First-principles data

Task: estimate the DFT (r2SCAN) result for Mg5RhPd5Bi (space group Pmmm).
Answer: unit-cell volume (24 atoms) 394.6 Å³

Q: What does DFT (r2SCAN) give for RhPd3Pt4 (space group Immm)?
A: The unit-cell volume (Z = 2) is 242.1 Å³ and the volume per atom is 15.13 Å³.

Task: estimate the DFT (r2SCAN) result for TmPd6Sb (space group Fm-3m).
Answer: unit-cell volume (Z = 4) 523.8 Å³

Task: estimate the DFT-PBEsol result for Nb2N3 (space group P-3m1).
Answer: unit-cell volume (Z = 1) 51.33 Å³

Task: estimate the PET-OMat-S (machine-learned potential) result for Mg8SSe4Te3 (space group P3m1).
Answer: unit-cell volume 465.4 Å³ and number of formula units Z 1

Q: What does PET-OMAD-S+D3(BJ) (machine-learned potential) give for In2NAs (space group Pmm2)?
A: The unit-cell volume is 247.1 Å³ and the number of atoms in the cell is 12.

Task: estimate the DFT-PBEsol result for Ta5Fe (space group P4/mmm).
Answer: unit-cell volume 98.38 Å³ and number of formula units Z 1

Q: What does DFT-PBE give for Li2CN2 (space group I4/mmm)?
A: The unit-cell volume (10 atoms) is 119.7 Å³.

Task: estimate the HSE06+D3 result for InGa3Se3S (space group Pm).
Answer: unit-cell volume 408.2 Å³ and number of formula units Z 2

Task: estimate the PET-MAD-S 1.6+D3(BJ) (machine-learned potential) result for MgCd2HgSe4 (space group P3m1).
Answer: unit-cell volume 223.7 Å³ and number of formula units Z 1

Task: estimate the PET-OMat-S+D3(BJ) (machine-learned potential) result for In2Sb2S3Te3 (space group Cm).
Answer: unit-cell volume 539.4 Å³ and number of formula units Z 2

Q: What does DFT (r2SCAN) give for Al4SnGeTe2 (space group I-4)?
A: The unit-cell volume (16 atoms) is 455.7 Å³.